First-principles data

When ordered Si0.5Ge0.5 (space group P3m1) (pressurized to 4.5 GPa) is calculated with B3LYP, the calculated min. direct gap is 1.924 eV.